Calculations on tetragonal Mo2IrCu intermetallic [P4mm] with PBEsol yield a lowest optical-branch frequency at the BZ center (negative for an imaginary mode) of 45.59 1/cm.

Calculations on tetragonal calcium palladium silicide (CaPd2Si2) [I4/mmm] with PBEsol yield a lowest optical-branch frequency at the BZ center (negative for an imaginary mode) of 118.5 1/cm.

Calculations on tetragonal calcium zinc nitride (Ca2ZnN2) [I4/mmm] (external pressure of 4 GPa) with PBEsol yield a lowest optical-branch frequency at the BZ center (negative for an imaginary mode) of 163.8 1/cm, a directionally averaged lattice thermal conductivity κL at 300 K of 15.52 W/m·K, a lattice thermal conductivity κ⊥ (normal to c) at 300 K of 13.92 W/m·K, a c-axis κ_lat at 300 K of 18.71 W/m·K and an orientation-averaged phonon thermal conductivity at 300 K for isotopically pure material of 16.72 W/m·K.

With PBEsol, we obtain for TiAgCuW [P4mm] a lowest optical-branch frequency at the BZ center (negative for an imaginary mode) of 78.43 1/cm.

With r2SCAN, we obtain for full-Heusler ScPt2Sn a lowest optical-branch frequency at the BZ center (negative for an imaginary mode) of 32.39 1/cm.

Calculations on monoclinic yttrium lutetium tantalum oxide (YLuTa2O8) [P2] with PBEsol yield a lowest optical-branch frequency at the BZ center (negative for an imaginary mode) of 107.2 1/cm and an average ε∞ of 4.732.

Calculations on hcp elemental cadmium [P63/mmc] (external pressure of 4 GPa) with PBEsol yield a lowest optical-branch frequency at the BZ center (negative for an imaginary mode) of 50.58 1/cm.

Calculations on tetragonal diplatinum silicide [I4/mmm] ((001) plane strained biaxially by +1.5%) with r2SCAN yield a lowest optical-branch frequency at the BZ center (negative for an imaginary mode) of 142.8 1/cm.

Calculations on tetragonal gallium aluminum nitride (GaAl3N4) [P-4m2] (+2% strain applied along the [001] axis) with PET-OMAD-S (machine-learned potential) yield a lowest optical-branch frequency at the BZ center (negative for an imaginary mode) of 172.4 1/cm.

With PET-OMat-S (machine-learned potential), we obtain for hexagonal Cu2AgSn intermetallic [P-6m2] a lowest optical-branch frequency at the BZ center (negative for an imaginary mode) of 96.56 1/cm.

With PET-OMAD-S (machine-learned potential), we obtain for trigonal Al3N2P [P3m1] a lowest optical-branch frequency at the BZ center (negative for an imaginary mode) of 137.3 1/cm.

With PBEsol, we obtain for 3C-carborundum (+1% strain applied along the [110] axis) a lowest optical-branch frequency at the BZ center (negative for an imaginary mode) of 776.8 1/cm.

With MACE-MPA-0 (machine-learned potential), we obtain for Ta2WRu [P4/mmm] a lowest optical-branch frequency at the BZ center (negative for an imaginary mode) of 110.5 1/cm.

With SevenNet-l3i5 (machine-learned potential), we obtain for PtCu2Al2 [R3m] a lowest optical-branch frequency at the BZ center (negative for an imaginary mode) of 74.47 1/cm.

With LDA, we obtain for RuIr [P4/mmm] (on the lattice of NbIr) a lowest optical-branch frequency at the BZ center (negative for an imaginary mode) of 89.39 1/cm.

With PBEsol, we obtain for hcp hafnium metal (external pressure of 1 GPa) a lowest optical-branch frequency at the BZ center (negative for an imaginary mode) of 77.80 1/cm, a phonon-limited in-plane resistivity ρab at 300 K of 30.43 μΩ-cm, a c-axis resistivity due to electron-phonon scattering at 300 K of 27.54 μΩ-cm, an electron-phonon mass enhancement parameter λ of 0.412 and an electronic mean free path at T = 300 K of 5.114 nm. Experiment gives Hf (P63/mmc) at ambient pressure an electron–phonon coupling constant of 0.34 (by McMillan's formula, from Tc and Debye temperature, mu* = 0.13). Experiment gives Hf (hexagonal, P63/mmc) at ambient pressure a resistivity of 32 μΩ cm (single crystal, in the basal plane, 273 K) and a resistivity of 32.7 μΩ cm (single crystal, along c, 273 K).